When Ga2Zn3Sc3 in #63 is calculated with r2SCAN, the Fermi-level DOS projected onto Sc 3d orbitals (per eV per Sc atom) is 1.10, the Fermi-level DOS projected onto Zn 3d orbitals (per eV per Zn atom) is 0.017, the Fermi-level DOS projected onto Ga 4s orbitals (per eV per Ga atom) is 0.012 and the Fermi-level DOS projected onto Ga 4p orbitals (per eV per Ga atom) is 0.25.